DFT results

formula & space group & measured & theory & result \\
\hline
K3Cu2PdF9 & P4/mmm & - & r2SCAN & energy above hull 26 meV/atom; cohesive energy 3.76 eV/atom; density 4.16 g/cm³ \\
UKSiO₅ & C2/c & - & r2SCAN+U & energy above hull 42 meV/atom; density 5.28 g/cm³ \\
KFe2As2 & I4/mmm & - & r2SCAN & energy above hull 0.0 meV/atom; cohesive energy 3.58 eV/atom; density 4.62 g/cm³ \\
C15HClF10N2O2 & Cmc21 & - & r2SCAN+rVV10 & energy above hull 300 meV/atom; cohesive energy 5.33 eV/atom; density 2.06 g/cm³ \\
PbTi2O6 & C2/m & - & r2SCAN & energy above hull 17 meV/atom; cohesive energy 5.77 eV/atom; density 6.10 g/cm³; formation energy with spin-orbit coupling -2.492 eV/atom \\
PbAs₄Te₇ & P3̄m1 & - & r2SCAN+rVV10 & energy above hull 37 meV/atom; cohesive energy 2.79 eV/atom; density 6.68 g/cm³; formation energy with spin-orbit coupling -0.035 eV/atom \\
CoBaLiH₆ & P312 & - & r2SCAN & energy above hull 59 meV/atom; cohesive energy 2.88 eV/atom; density 3.45 g/cm³ \\
ordered AlSb₀.₇₅As₀.₂₅ & P4̄3m & - & r2SCAN+rVV10 & energy above hull 25 meV/atom; cohesive energy 3.61 eV/atom; density 4.14 g/cm³; formation energy with spin-orbit coupling -0.304 eV/atom \\
C₈H₇IO₃ & P1̄ & - & r2SCAN+rVV10 & energy above hull 222 meV/atom; cohesive energy 4.95 eV/atom; density 2.18 g/cm³; formation energy with spin-orbit coupling -0.311 eV/atom \\
C₁₃H₁₂O₂S₂ & P2₁ & - & r2SCAN+rVV10 & energy above hull 184 meV/atom; cohesive energy 4.96 eV/atom; density 1.55 g/cm³ \\
Sn₂InCs₂Br₇ & I4/mmm & - & r2SCAN+rVV10 & energy above hull 108 meV/atom; cohesive energy 2.97 eV/atom; density 4.11 g/cm³; formation energy with spin-orbit coupling -1.174 eV/atom \\
Co₂K₆O₇ & P2₁/c & - & r2SCAN+U & energy above hull 0.0 meV/atom; density 2.84 g/cm³ \\
PdO₂ & P6₃mc & PdO2 (rutile, P42/mnm): density 7.44 g/cm³ (powder, pycnometric) & r2SCAN+rVV10 & energy above hull 32 meV/atom; cohesive energy 3.85 eV/atom; density 6.82 g/cm³ \\
ZnAs₂ & P4₃2₁2 & ZnAs2 (P21/c): density 5.08 g/cm³ & r2SCAN & energy above hull 0.0 meV/atom; cohesive energy 2.62 eV/atom; density 5.11 g/cm³ \\
GeNF & Cmc2₁ & - & r2SCAN+rVV10 & energy above hull 29 meV/atom; cohesive energy 4.46 eV/atom; density 4.63 g/cm³ \\
R-Nb2O5 & C2/m & Nb2O5 (phase not stated): cohesive energy 6.79 eV per atom, density 4.47 g/cm³ (given as specific gravity) & r2SCAN & energy above hull 8 meV/atom; cohesive energy 6.75 eV/atom; density 4.50 g/cm³ \\